r2SCAN with independent particles and r2SCAN+rVV10's gap, at 1550 nm gives Hg2P3Cl [C2/c] (gap: own, wavelength: 1550, thickness: 500) a refractive index at 1550 nm, if that lies below the direct gap of 3.31 and a birefringence at 1550 nm, if that lies below the direct gap of 0.177.